Computed values

- SiBr3 (R-3): optB86b-vdW net magnetization 0.00 μ_B/atom